{"compound": "PrNaP₂S₆", "space_group": "P2₁/c", "method": "r²SCAN", "me* along b [m0]": 2.3, "electron effective mass along a direction 11° from [10−1] [m0]": 3.2, "electron effective mass along a direction 14° from [101] [m0]": 6.5}
{"compound": "In₃Cs", "space_group": "I-4m2", "method": "r²SCAN", "1D u_rms(Cs) at 298 K [Å]": 0.181, "1D u_rms(In) at 298 K [Å]": 0.140}
{"compound": "orthorhombic lanthanum rhodate", "system": "Cl_O, 8d site (0.2, 0.55, 0.7)", "method": "DD-RSH-CAM", "remark": "further charges may be stable", "(+1/0) thermodynamic transition level above the valence band edge [eV]": 2.00, "(+1/0) thermodynamic transition level below the conduction band edge [eV]": 0.61}
{"compound": "C₇H₉BrCuN", "space_group": "C2/c", "system": "(100)-oriented surface, 2 H termination above 2 H and 2 C, from the bulk band edges", "method": "r2SCAN+rVV10", "surface EA [eV]": 2.66}
{"compound": "LaSnF5", "space_group": "P21/m", "system": "no spin", "method": "r2SCAN+rVV10", "enthalpy of formation [eV per atom]": -3.56}
{"compound": "Al₁₁Zn₁₀Cu₂Pd₂₄Ta", "space_group": "P-3m1", "system": "slab: large", "method": "r²SCAN", "r2SCAN-calculated hydrogen adsorption energy ΔE_H [eV]": -0.45, "r2SCAN-calculated nitrogen adsorption energy ΔE_N [eV]": -1.48, "r²SCAN adsorption energy difference ΔE_H* − ΔE_N* [eV]": 1.03}
{"compound": "CoNiP", "space_group": "F-43m", "method": "r2SCAN+SOC", "MAE/V [MJ/m³]": -0.48, "magnetocrystalline energy [meV per magnetic atom]": -0.10}
{"compound": "InGa3Te3S", "space_group": "P3m1", "system": "at 1 GPa", "method": "HSE06+D3", "mean atomic volume [Å³/atom]": 28.6}
{"compound": "ZnMgTh", "space_group": "P-62m", "method": "r²SCAN", "free-carrier plasma energy without interband screening [eV]": 1.93, "smallest eigenvalue of the unscreened plasma frequency tensor [eV]": 1.77, "lowest plasmon energy ħω_pl [eV]": 12.79, "LSPR quality factor −ε′/ε″ (λ = 633 nm)": 0.76, "solar absorptance at zero transmittance [%]": 31, "T_vis of a 10 nm film [%]": 20}
{"compound": "GaGeAsS", "space_group": "P3m1", "system": "for T = 300 K", "method": "r2SCAN+rVV10", "phonon frequency at 50% of cumulative κ_lat (grain size 100 nm) [cm^-1]": 79, "phonon frequency at 90% of cumulative κ_lat (grain size 100 nm) [cm^-1]": 131}
{"compound": "PtAu", "space_group": "R-3m", "method": "EAM (force field)", "mean atomic volume [Å³/atom]": 16.0}
{"compound": "RhReHf₂", "space_group": "Fm-3m", "method": "r²SCAN", "electron occupation of the 5d subshell per hafnium atom": 2.9, "barycentre of the filled part of the Hf 5d band referenced to the Fermi energy [eV]": -2.86, "electron occupation of the 5d subshell per rhenium atom": 6.2, "barycentre of the filled part of the Re 5d band referenced to the Fermi energy [eV]": -2.18, "electron occupation of the 4d subshell per rhodium atom": 8.2, "barycentre of the filled part of the Rh 4d band referenced to the Fermi energy [eV]": -3.35}
{"compound": "ZnLi₂F₄", "space_group": "C2/m", "method": "r²SCAN", "magnitude of CQ(Zn) [MHz]": 9.36, "highest zero-field quadrupole resonance frequency of the Zn nuclei [MHz]": 2.70}
{"compound": "P63/mmc MoSe2(0001) on P63/mmc GaSe(0001)", "method": "r2SCAN+rVV10", "ideal work of separation (W_sep) [J m-2]": 0.260, "shortest nearest-neighbour distance across the interface [Å]": 3.64, "potential step due to the interface dipole [eV]": 0.0411}
{"compound": "C₈H₁₂O₂", "space_group": "P2₁/c", "method": "HSE", "theoretical direct band gap [eV]": 5.88, "theoretical Eg (with SOC) [eV]": 5.88}
{"compound": "WK₂Cl₄F₂", "space_group": "C2/m", "method": "r2SCAN+U+rVV10", "mean atomic volume [Å³/atom]": 22.2}
{"compound": "C4H12B10O4", "space_group": "P-1", "method": "r2SCAN+rVV10", "energy above the convex hull [meV/atom]": 363, "E_coh per atom [eV per atom]": 4.83, "calculated density [g/cc]": 1.40}
{"compound": "clinopyroxene magnesium metagermanate", "system": "conduction electrons", "method": "HSE06+SOC", "absolute Seebeck coefficient S(T = 300 K) at doping level N = 1e+18 cm⁻³ [μV K⁻¹]": -368, "absolute Seebeck coefficient S(T = 300 K) at doping level N = 1e+19 cm⁻³ [μV K⁻¹]": -181, "absolute Seebeck coefficient S(T = 300 K) at doping level N = 1e+20 cm⁻³ [μV K⁻¹]": -53}
{"compound": "Pa₂BaRb₂O₇", "space_group": "I4/mmm", "method": "r²SCAN", "average Rb Bader charge [e]": 0.85, "average Ba Bader charge [e]": 1.60, "average Pa Bader charge [e]": 2.91, "average O Bader charge [e]": -1.30}
{"compound": "Re₂LaKO₆", "space_group": "Pmn2₁", "method": "HSE", "theoretical band gap [eV]": 2.44}
{"compound": "Au₃YSm₂Sb₄", "space_group": "Cc", "method": "r²SCAN", "calculated density [g/cc]": 9.84, "formation energy with respect to competing phases [meV/atom]": 0}
{"compound": "TlCd2O2(BO3)", "space_group": "Pbam", "method": "r²SCAN", "Fröhlich αe": 1.25, "large electron polaron binding energy [meV]": 65.0, "mp* (large electron polaron) [m0]": 0.352, "high-frequency relative permittivity used in polaron modelling": 4.64, "static dielectric constant used in the polaron calculation": 13.0, "average LO phonon energy [meV]": 51}
{"compound": "VU₂S₆", "space_group": "P2₁/c", "method": "r²SCAN", "N(EF) [per eV per atom]": 0.48}
{"compound": "ordered K₂S₀.₅Se₀.₅", "space_group": "P4/mmm", "method": "r²SCAN", "electron effective mass m* [m0]": 0.36}